First-principles data

PBEsol gives In₃P₂As (P3m1) a unit cell volume of 157.7 Å³ and a number of atoms in the cell of 6.
r²SCAN+D3(BJ)-ATM predicts that Cs₄OBrI (I4mm) has a volume of the conventional unit cell of 621.0 Å³ and a number of formula units Z of 2.
PBE predicts that RuSi₂ (Fm3̄m) has a unit cell volume of 183.2 Å³ and a number of formula units Z of 4.
r2SCAN gives CaLaAgS₂Se (Cmcm) a cell volume V (Z = 4) of 605.7 Å³ and a volume per atom of 25.24 Å³.